Computed values

We ran r²SCAN with HSE06 band edges on antisite Sr on the Zn sublattice in SrZnAsF in No. 129 (under the most favorable growth conditions for the defect) and found that its formation energy with Fermi level at valence band top (charge 0) is 2.26 eV.

We ran r²SCAN+rVV10 on a-Ge7Sb25Se68 (at.%) (remark: a learned potential made the glass; its conductivities tend to be high) and found that its Cahill-Pohl minimum thermal conductivity at 300 K is 0.26 W/(m K), its Cahill-Pohl minimum thermal conductivity at high temperature is 0.26 W/(m K), its longitudinal speed of sound is 2.22 km/s and its transverse speed of sound is 1.18 km/s.

When CaMgAu in No. 62 is calculated with r²SCAN, the shear modulus is 22.5 GPa, the Young's modulus is 59.3 GPa, the Poisson ratio is 0.32, the density is 6.15 g/cm³, the hydrostatic bulk modulus is 53.9 GPa and the universal anisotropy index is 0.47.

We ran r²SCAN on a (11-20) slab of Nb4Au in No. 166 and found that its surface energy is 2.03 J/m².